First-principles data

CuScTe2 (C2/m) | HSE06 with spin–orbit coupling | undoped Seebeck coefficient at 300 K in the density-of-states scattering model: 763 uV/K | undoped Seebeck coefficient at 600 K in the density-of-states scattering model: 394 uV/K | undoped Seebeck coefficient at 900 K in the density-of-states scattering model: 279 uV/K
HN₁₆Zr₁₂ (P1, No. 1), NSP calculation | DFT (r2SCAN) | density: 6.87 g/cc | atomisation energy per atom: 6.71 eV atom⁻¹ | electronic DOS g(EF): 0.134 per eV per atom
AsCd₂Cs₂P (P4mm, No. 99) | r2SCAN+rVV10 | formation energy from the elements: -0.53 eV atom⁻¹
BiCsHIn (P3m1, No. 156), +2% isotropic strain within the (0001) plane | r2SCAN+rVV10 (remark: doubtful) | computed energy band gap: 0.16 eV
B₄Gd₂IrMn (P2₁/m, No. 11) | hybrid DFT (HSE06) | computed energy band gap: 0.00 eV
sulvanite Cu₃NbTe₄ | hybrid DFT (HSE06) | computed energy band gap: 1.52 eV
Cu₂GaTi₃ (P4/mmm, No. 123) | DFT (r2SCAN) | mean Bader basin volume V_Bader of Ti: 11.4 Å^3 | mean Bader basin volume V_Bader of Cu: 17.3 Å^3 | mean Bader basin volume V_Bader of Ga: 19.3 Å^3
BaDy2PdO5 (P4/mbm), Mg on Dy's site | r2SCAN with HSE06 band edges (remark: further charges may be stable) | zero-phonon line (ZPL) for electron capture at q = 0: 3.25 eV | lattice relaxation energy for electron capture by the 0 charge state: 0.61 eV | mean phonon energy of the q → q − 1 electron-capture transition with q = 0: 72 meV | classical energy barrier to non-radiative electron capture by the defect in charge state 0: 2.84 eV | vertical emission energy for radiative electron capture by the 0 state: 2.64 eV | free-to-bound emission linewidth at 300 K (electron capture in charge state 0): 0.53 eV